Simulation summary

We ran PET-MAD-S 1.6 (machine-learned potential) on Al4As3P (Pm) and found that its unit cell volume is 178.5 Å³ and its number of formula units Z is 1.

When Cd2 O1 S1 (Cm) is calculated with DFT (r2SCAN), the unit cell volume (16 atoms) is 321.6 Å³ and the volume per atom is 20.10 Å³.

We ran SevenNet-0 (machine-learned potential) on V6Cu3Ag (Amm2) (remark: doubtful: it relaxed to a cell whose proportions differ from the given one's by over 8%) and found that its unit cell volume is 271.3 Å³ and its number of atoms in the cell is 20.

We ran DFT (r2SCAN) on As2 La3 Se1 (Immm) and found that its unit cell volume is 351.9 Å³ and its number of formula units Z is 2.

When Co5 Fe1 Ni12 (Cmmm) is calculated with MEAM (force field), the unit cell volume (36 atoms) is 397.2 Å³ and the volume per atom is 11.03 Å³.

We ran r²SCAN+rVV10 on Fe1 N1 Ti2 (R3̄m) and found that its unit cell volume (hexagonal axes) is 143.6 Å³, its number of formula units Z is 3 and its volume per atom is 11.96 Å³.

When Ag3 Co1 Sr4 (R3̄m) is calculated with r²SCAN+rVV10 (remark: not the ground state), the unit cell volume (hexagonal axes) is 682.7 Å³ and the number of atoms in the cell is 24.

We ran r²SCAN+rVV10 on Ca4NCl5 (C2/m) and found that its unit cell volume is 465.8 Å³ and its number of atoms in the cell is 20.

When Al1 As3 B3 Sb1 (Pm) is calculated with PET-OMat-S (machine-learned potential), the unit cell volume (8 atoms) is 138.8 Å³ and the volume per atom is 17.35 Å³.

We ran DFT (r2SCAN) on Ca1 Se2 Sn1 (R3̄m) and found that its unit cell volume (hexagonal axes, Z = 3) is 327.0 Å³.

When Ba1 O1 Te1 Zn1 (P6₃mc) is calculated with DFT (r2SCAN), the unit cell volume (Z = 2) is 207.2 Å³.

We ran DFT (r2SCAN) on Li2 Pb1 S4 Si1 (I4̄2m) and found that its unit cell volume is 326.2 Å³ and its number of formula units Z is 2.

When Cu6 La1 Si2 (P4/mmm) is calculated with DFT (r2SCAN), the unit cell volume (9 atoms) is 131.5 Å³.

We ran DFT (r2SCAN) on Al2 W5 (R3̄m) and found that its unit cell volume (hexagonal axes) is 327.1 Å³ and its number of atoms in the cell is 21.

We ran DFT (r2SCAN) on Ag1 Rh1 Se2 (P6₃/mmc) and found that its unit cell volume (Z = 2) is 178.6 Å³ and its volume per atom is 22.32 Å³.

We ran DFT (PBE) on O6 Sn1 Sr2 Ti1 (I4/m) and found that its unit cell volume (Z = 2) is 263.0 Å³.

We ran DFT (PBEsol) on ScCdAlO4 (R3m) and found that its unit cell volume (hexagonal axes) is 246.0 Å³ and its number of atoms in the cell is 21.

We ran MACE-MPA-0 (machine-learned potential) on Ag1 In1 Ni2 (P6̄m2) and found that its unit cell volume (Z = 3) is 199.9 Å³ and its volume per atom is 16.66 Å³.

We ran DFT (PBE) on Hf1 O3 Zn1 (R3c) and found that its unit cell volume (hexagonal axes, 30 atoms) is 355.7 Å³.

We ran DFT (PBEsol) on Al1 Ca1 H1 Si1 (P3m1) and found that its unit cell volume is 66.91 Å³, its number of atoms in the cell is 4 and its volume per atom is 16.73 Å³.

We ran r²SCAN+rVV10 on Ag1 I2 Tl1 (I4/mcm) and found that its unit cell volume is 526.7 Å³ and its number of atoms in the cell is 16.

We ran DFT (LDA) on Ag1 Ni2 Sn1 (F4̄3m) and found that its unit cell volume is 222.3 Å³, its number of formula units Z is 4 and its volume per atom is 13.89 Å³.

We ran hybrid DFT (HSE06) on Ca3 Pb1 Se4 (R3̄m) and found that its unit cell volume (hexagonal axes) is 650.2 Å³ and its number of formula units Z is 3.

When Ag4 Ba1 Ge2 Si2 Sr1 (Amm2) is calculated with DFT (r2SCAN), the unit cell volume (20 atoms) is 432.3 Å³.

When Ag1 Co1 Sn6 (R3̄) is calculated with hybrid DFT (HSE06), the unit cell volume (hexagonal axes, Z = 3) is 579.3 Å³ and the volume per atom is 24.14 Å³.

When Ca1 Cd1 S1 Se1 (Pmm2) is calculated with PET-OMat-S (machine-learned potential), the unit cell volume is 122.8 Å³, the number of atoms in the cell is 4 and the volume per atom is 30.71 Å³.

When Cd1 Mg2 Se2 Te1 (P6₃mc) is calculated with r²SCAN+rVV10, the unit cell volume is 346.7 Å³ and the number of formula units Z is 2.

When Hf1 Rb4 S4 (I4̄2m) is calculated with hybrid DFT (HSE06), the unit cell volume (Z = 2) is 829.9 Å³.

We ran PET-OMat-S (machine-learned potential) on Mg1 Ru2 Ta1 (Fm3̄m) and found that its unit cell volume (16 atoms) is 245.7 Å³ and its volume per atom is 15.35 Å³.

We ran LAK on Ag8SiS6 (Pna21) and found that its unit cell volume is 1296 Å³, its number of formula units Z is 4 and its volume per atom is 21.60 Å³.

When W2S3Se (Pm) is calculated with PBE+D3(BJ), the unit cell volume is 216.9 Å³ and the number of formula units Z is 2.

When AlCl3 (C2/m) is calculated with r²SCAN+rVV10, the unit cell volume (Z = 4) is 352.8 Å³ and the volume per atom is 22.05 Å³.